Simulation summary

Compound & Symmetry & Case & Theory & Result \\
\hline
LiYCu2P2 & P-3m1 & (0001) surface, ending in half a plane of Li over Cu & DFT-r2SCAN & outward displacement of the outermost Li atoms relative to the slab centre -0.15 Å \\
Cu3PO4(0001) surface & P-3m1 & top layer 3 O, then 3 Cu & DFT-r2SCAN & outward displacement of the outermost O atoms relative to the slab centre 0.00 Å \\
CaLaPS(11-20) surface & R3m & top layer CaLaPS, then CaLaPS & r²SCAN+rVV10 & outward displacement of the outermost S atoms relative to the slab centre -0.14 Å; outward displacement of the outermost La atoms relative to the slab centre -0.09 Å; outward displacement of the outermost Ca atoms relative to the slab centre -0.24 Å; outward displacement of the outermost P atoms relative to the slab centre 0.04 Å \\
TiIr(001) surface & P4/mmm & top layer half a plane of Ti, then Ir & DFT-r2SCAN & outward displacement of the outermost Ti atoms relative to the slab centre -0.38 Å \\
LiTbO2(100) surface & Pnma & top layer O, then Tb & DFT-r2SCAN & outward displacement of the outermost O atoms relative to the slab centre -0.08 Å \\
La2Al2Ge3(001) surface & C2/m & top layer La, then Ge & DFT-r2SCAN & outward displacement of the outermost La atoms relative to the slab centre -0.20 Å \\
Ba2RhN2(101) surface & I4/mmm & top layer Ba, then N & DFT-r2SCAN & outward displacement of the outermost Ba atoms relative to the slab centre -0.24 Å \\
Ti4ZnGa3 & Fmmm & (001) surface, ending in half a plane of ZnGa over 2 Ti & DFT-r2SCAN & outward displacement of the outermost Zn atoms relative to the slab centre -0.09 Å; outward displacement of the outermost Ga atoms relative to the slab centre -0.09 Å \\
αII-VO(PO4) & - & (001)-oriented surface, top layer O, then 4 O & r²SCAN+rVV10 & outward displacement of the outermost O atoms relative to the slab centre 0.03 Å \\
Tl4Si5O12(11-1) surface & C2/c & top layer Tl (out of TlSi), then O, O, 2 O, Si (out of TlSi) and Tl & DFT-r2SCAN & outward displacement of the outermost Tl atoms relative to the slab centre -0.10 Å \\
KSb2Se4(011) surface & P-1 & top layer Se, then Se and K & r²SCAN+rVV10 & outward displacement of the outermost Se atoms relative to the slab centre -0.12 Å \\
KMo2O2Cl7(010) surface & C2/c & top layer KCl3, then 2 Cl and O2Cl2 & r²SCAN+U+rVV10 & outward displacement of the outermost Cl atoms relative to the slab centre 0.04 Å; outward displacement of the outermost K atoms relative to the slab centre -0.23 Å \\
YScO3(121) surface & Pnma & top layer O, then 2 O, O and O & DFT-r2SCAN & outward displacement of the outermost O atoms relative to the slab centre -0.14 Å \\
Mn5GeB2(101) surface & I4/mcm & top layer half a plane of Mn, then Mn and B & DFT-r2SCAN & outward displacement of the outermost Mn atoms relative to the slab centre 0.26 Å \\
ZnNi4O5(010) surface & Immm & top layer ZnNi4O5, then ZnNi4O5 & r²SCAN+U & outward displacement of the outermost O atoms relative to the slab centre -0.01 Å; outward displacement of the outermost Ni atoms relative to the slab centre -0.04 Å; outward displacement of the outermost Zn atoms relative to the slab centre -0.02 Å \\
CaHg2(10-10) surface & P6/mmm & top layer Hg, then Ca & DFT-r2SCAN & outward displacement of the outermost Hg atoms relative to the slab centre 0.16 Å \\
CoPt2(001) surface & I4/mmm & top layer Pt, then Co & DFT-r2SCAN & outward displacement of the outermost Pt atoms relative to the slab centre -0.03 Å \\
YAg3P2S8 & C2/c & (001) surface, ending in S over 2 S, P and S & DFT-r2SCAN & outward displacement of the outermost S atoms relative to the slab centre -0.48 Å \\
BaPtAs2 & Cmcm & (110) surface, ending in Ba over As & DFT-r2SCAN & outward displacement of the outermost Ba atoms relative to the slab centre -0.16 Å \\
MnAl2Si(10-10) surface & P63/mmc & top layer half a plane of Si, then MnAl2 & DFT-r2SCAN & outward displacement of the outermost Si atoms relative to the slab centre 0.02 Å \\
ZrRhSi(001) surface & Pnma & top layer Zr, then Si & DFT-r2SCAN & outward displacement of the outermost Zr atoms relative to the slab centre -0.22 Å \\
PuPt & Cmcm & (110) surface, ending in Pt over Pu & DFT-r2SCAN & outward displacement of the outermost Pt atoms relative to the slab centre -0.31 Å \\
CsHg(001) surface & P-1 & top layer Hg, then Cs & DFT-r2SCAN & outward displacement of the outermost Hg atoms relative to the slab centre -0.31 Å \\
Zr(AsO4)F & C2/m & (010) surface, ending in O over ZrAsO2F & DFT-r2SCAN & outward displacement of the outermost O atoms relative to the slab centre -0.05 Å \\